Computed values

When NiRhAl2 in P4/mmm is calculated with r2SCAN meta-GGA, the Re ε_r at 633 nm wavelength is -2.1 and the ε″(633 nm) is 11.

We ran OFR2 on tetragonal Al₅Cu₄Ir in P4/m and found that its mean atomic volume is 12.9 Å³/atom.

We ran Boltzmann equation in r²SCAN on triclinic Al₃Ba₃N₅ in P1̄ and found that its wave-like tunneling fraction of the lattice thermal conductivity at 300 K from the Boltzmann transport equation with r2SCAN is 7.80 %, its max-to-min anisotropy ratio of the phonon thermal conductivity at 300 K from r²SCAN BTE calculations is 1.28, its lowest directional κ_L at 300 K (r2SCAN) is 3.81 W m-1 K-1, its r2SCAN BTE mode-averaged phonon linewidth normalized by frequency at 300 K is 1.33 % and its average κ_L at 300 K (BTE, r2SCAN) is 4.35 W m-1 K-1.

When trigonal Ag₂GaInO₄ in P3̄m1 is calculated with GGA-PBEsol, the lowest zone-centre optic mode frequency (negative when imaginary) is 28.27 1/cm.

We ran r2SCAN meta-GGA on trigonal AsN₂Pa₂ in P3̄m1 and found that its formation enthalpy is -1.85 eV/atom.

We ran PET-OMAD-S (machine-learned potential) on tetragonal HgMgS₂ in P4̄m2 (under uniaxial strain of -3% in the [100] direction, other dimensions fixed) and found that its lowest zone-centre optic mode frequency (negative when imaginary) is 44.97 1/cm.

When rhombohedral Fe₂MnO₆Ti in R3̄ is calculated with r²SCAN+U, the ρ is 4.90 g cm⁻³ and the formation energy with respect to competing phases is 50 meV/atom.

When orthorhombic FeIrPtRh in Pmmm is calculated with r2SCAN meta-GGA, the electronic density of states at the Fermi level N(E_F) is 0.69 per eV per atom.

We ran GGA-PBEsol on hexagonal LaCmBr₃Cl₃ in P6̄ (+1.5% uniaxial deformation along [112̄0]) and found that its average lateral strain is -0.383 %.

When orthorhombic Ca₂Sb₂Zn in Pnma is calculated with r²SCAN+rVV10, the elastic constant C44 is 42.1 GPa, the elastic constant C55 is 17.9 GPa and the elastic constant C66 is 35.2 GPa.

When a lanthanum-site vacancy (VLa) in Ruddlesden-Popper Al₂La₂O₇Sr is calculated with r²SCAN with HSE06 band edges (remark: further charges may be stable), the emission FWHM at 300 K for electron capture in charge state -2 is 0.65 eV.

When trigonal InSb₂Se₄Te₂Tl₃ in P3m1 is calculated with r2SCAN meta-GGA, the ρ is 7.11 g cm⁻³, the formation energy with respect to competing phases is 34 meV/atom and the E_coh is 2.78 eV/atom.